formula & space group & functional & result \\
\hline
TbCo2P2 & P4/nmm & GGA-PBE & unit cell volume 139.4 Å³; number of formula units Z 2 \\
Pb$_{2}$Pd$_{3}$K & No. 191 & r²SCAN & unit cell volume 139.0 Å³; number of formula units Z 1 \\
AlInMgO$_{4}$ & No. 160 & GGA-PBEsol & volume of the unit cell (hexagonal axes) 235.3 Å³; number of atoms in the cell 21 \\
ordered Ge$_{0.875}$Si$_{0.125}$ & No. 156 & MACE-MPA-0+D3(BJ) (machine-learned potential) & volume of the unit cell 179.7 Å³; number of atoms in the cell 8 \\
Ga$_{2}$ZnAu$_{3}$ & No. 123 & GGA-PBEsol & volume of the conventional unit cell 98.41 Å³; number of formula units Z 1 \\
calcite-type gallium borate & No. 167 & BEEF-vdW & unit cell volume (hexagonal axes, 30 atoms) 269.7 Å³ \\
ZrLa$_{2}$CaO$_{6}$ & No. 14 & GGA-PBEsol & unit cell volume (Z = 2) 285.5 Å³ \\
SrI2 & P-62m & AM05 & volume of the conventional unit cell 336.7 Å³; number of formula units Z 3; volume per atom 37.41 Å³ \\
GaZnAg$_{2}$ & No. 119 & r²SCAN & conventional cell volume (8 atoms) 129.8 Å³ \\
ZrNiP$_{2}$ & No. 129 & GGA-PBEsol & cell volume V 113.0 Å³; number of formula units Z 2; volume per atom 14.13 Å³ \\
LiYSSe & R3m & GGA-PBEsol & cell volume V (hexagonal axes) 250.7 Å³; number of atoms in the cell 12; volume per atom 20.89 Å³ \\
BaLiMg2 & P4/mmm & GGA-PBEsol & volume of the conventional unit cell (Z = 1) 125.8 Å³; volume per atom 31.45 Å³ \\
magnesium telluride & No. 166 & PET-OMAD-S+D3(BJ) (machine-learned potential) & unit cell volume (hexagonal axes, Z = 6) 358.8 Å³; volume per atom 29.90 Å³ \\
B1 indium(III) nitride & - & GGA-PBE & cell volume 103.8 Å³; number of formula units Z 4; volume per atom 12.97 Å³ \\
Ti$_{4}$Si$_{3}$Pd & No. 123 & r2SCAN+SOC & conventional cell volume 116.2 Å³; number of formula units Z 1 \\
Ag$_{2}$KSbS$_{3}$ & No. 2 & r²SCAN & unit cell volume (28 atoms) 702.5 Å³ \\
Mo$_{8}$Nb$_{2}$Hf & No. 12 & r²SCAN & cell volume V (22 atoms) 361.2 Å³; volume per atom 16.42 Å³ \\
Ag2AuIn & P4/mmm & optPBE-vdW & cell volume (Z = 1) 77.13 Å³ \\
WRuO$_{5}$ & No. 107 & GGA-PBEsol & unit cell volume (Z = 2) 235.2 Å³ \\
Eu2SiO4 & P21/c & r²SCAN & cell volume 387.2 Å³; number of formula units Z 4; volume per atom 13.83 Å³ \\
TiNbMn2 & P4/mmm & SevenNet-0 (machine-learned potential) & unit cell volume 55.11 Å³; number of formula units Z 1 \\
ZnAg$_{15}$SiP$_{15}$N$_{32}$ & No. 1 & r2SCANh & unit cell volume 699.5 Å³; number of formula units Z 1 \\
Bi2AcO4Cl & P4/mmm & r2SCAN+rVV10 & conventional cell volume 145.8 Å³; number of atoms in the cell 8 \\
Ba2CaTi3O9 & P3m1 & HSE06 & volume of the unit cell 186.4 Å³; number of formula units Z 1 \\
WVO$_{4}$ & No. 109 & r2SCAN+U & volume of the conventional unit cell 262.1 Å³; number of atoms in the cell 24; volume per atom 10.92 Å³ \\
BaSbO$_{2}$Br & No. 63 & r²SCAN & unit cell volume 448.4 Å³; number of atoms in the cell 20 \\
Zr$_{5}$As$_{3}$O & No. 193 & GGA-PBEsol & volume of the unit cell 299.0 Å³; number of atoms in the cell 18; volume per atom 16.61 Å³ \\
W₂RuTiN₄ & No. 25 & MACE-MPA-0 (machine-learned potential) & conventional cell volume (8 atoms) 83.39 Å³ \\
Cs2YbI2Br2 & I4/mmm & r2SCAN+rVV10 & conventional cell volume (Z = 2) 653.1 Å³; volume per atom 46.65 Å³ \\
CsYSiS4 & P212121 & r²SCAN & conventional cell volume (28 atoms) 763.3 Å³; volume per atom 27.26 Å³ \\
Al$_{2}$In & No. 164 & WC & unit cell volume (3 atoms) 59.32 Å³; volume per atom 19.77 Å³ \\
In2Al2AsPSb2 & Pmm2 & PET-MAD-S 1.6 (machine-learned potential) & unit cell volume 223.7 Å³; number of formula units Z 1; volume per atom 27.96 Å³ \\